First-principles data

| formula | space group | system | theory | remark | result | lab value |
|---|---|---|---|---|---|---|
| low-temperature monoclinic BiBaO₃ | P2₁/c | absolute temperature 300 K | r²SCAN | - | cubic anharmonic force as a percentage of the harmonic force at classical thermal displacements 20; four-phonon percentage of the total scattering rate of heat-carrying phonons 21; Wigner coherence term as a percentage of total κL 40 | - |
| Y4CoAu3 | P4/mmm | - | r²SCAN | - | CIELAB lightness L* 68; a* coordinate in CIELAB color space 5; CIELAB b* (+ yellow, − blue) 4; colour coordinate C* (CIELAB) 6 | - |
| cubic WMgSrBaO₆ | F4̄3m | - | r2SCAN, harmonic | - | r2SCAN wavenumber of the lowest Γ-point optical phonon (negative when imaginary) 14 cm-1; r2SCAN wavenumber of the highest optical mode at Γ excluding the non-analytical term 839 cm-1; min. cell-doubling phonon freq. (r2SCAN, imaginary as negative) 75 cm-1; largest imaginary phonon frequency (r2SCAN, given as negative, 0 if none) 0 cm-1; highest frequency in the r²SCAN phonon dispersion 839 cm-1; ⟨ωph⟩ (r2SCAN) 325 cm-1 | - |
| Zr3TiN | C2/m | (010) surface, ending in Zr over Zr | r²SCAN | - | electron work function 3.98 eV | - |
| tetragonal GaMn₂ThSi | I4mm | - | r²SCAN | - | energy change from FM to the most stable non-FM ordering -86 meV per magnetic atom | - |
| Y4SbPS2 | P2/m | - | r²SCAN | - | elastic tensor component C44 68.6 GPa; elastic tensor component C55 67.6 GPa; elastic tensor component C66 56.9 GPa; elastic tensor component C15 -21.4 GPa; elastic tensor component C25 20.1 GPa; elastic tensor component C35 2.9 GPa | - |
| MgSe₂(100) [Pa3̄]/MgO(100) [Fm3̄m] stack | - | - | r2SCAN+rVV10 | - | W_sep 0.398 J/m^2; shortest interatomic distance across the interface 2.83 Å; interface dipole 0.110 eV | - |
| cubic GaPdRhMn | F4̄3m | - | r²SCAN | - | volume 14.1 Å³ per atom | - |
| TiNb3O6 | R-3 | at 600 K | r2SCAN+U | - | lattice thermal conductivity 5.6 W/mK; isotopically pure lattice thermal conductivity 5.6 W/mK; κ_lat (grain size 100 nm) 3.7 W/mK; thermal diffusivity due to phonons 1.9 mm²/s; isochoric heat capacity per unit volume 2.93 MJ/(m³ K); heat-capacity-weighted phonon–phonon linewidth in per cent of frequency 2.6 | - |
| rhombohedral PbSrCl₆ | R3̄ | - | PET-MAD-S 1.6 (machine-learned potential) | without LO-TO splitting | highest optical phonon frequency at Γ 276 cm-1 | - |
| Ag5Zn6Al | C2/m | - | r²SCAN | - | ωp 7.56 eV; Fermi-surface rms average of vF 11.7 ×10⁵ m/s; interconnect figure of merit ρλ 10.5 ×10⁻¹⁶ Ω m²; plasma frequency along the direction where it is lowest 7.46 eV; largest principal value of ωp 7.62 eV; ρ × λ (best axis) 10.2 ×10⁻¹⁶ Ω m² | - |
| 4H-SnSe₂ | - | - | HSE06 + spin-orbit coupling | - | intrinsic σ/τ at 600 K 0.00066 ×10¹⁸ per Ω m s; intrinsic σ/τ at 900 K 0.034 ×10¹⁸ per Ω m s | - |
| orthorhombic AlRhPt₂ | Fmmm | - | r²SCAN | - | bulk modulus K 237 GPa | - |
| SrSiF | R-3m | at 300 K | r²SCAN | - | phonon frequency below which 50% of the heat is carried for a grain size of 100 nm 92 cm-1; phonon frequency below which 90% of the heat is carried for a grain size of 100 nm 210 cm-1 | - |
| SnS | P212121 | - | r2SCAN+rVV10 | - | m*h,∥c 0.44 m_0; hole eff. mass (a direction) 1.0 m_0; effective mass of holes in the b direction 1.3 m_0 | SnS (orthorhombic, Pnma): hole mass = 0.95 m_e (density-of-states), hole mass = 0.2 m_e (single crystal, in the basal plane, infrared free-carrier reflection) |
| monoclinic SnGeCl₄ | C2/m | - | r2SCAN+rVV10 | - | me* along b 0.41 m_0; electron effective mass along c 0.45 m_0 | - |